Computed values

formula & space group & theory & effective mass of electrons normal to the (100) plane [m0] & electron effective mass along the c axis [m0] & effective electron mass in the b direction [m0] \\
\hline
Cl1 H1 K2 O1 & P2$_{1}$/m, #11 & DFT (r2SCAN) & 0.46 & 0.49 & 0.49 \\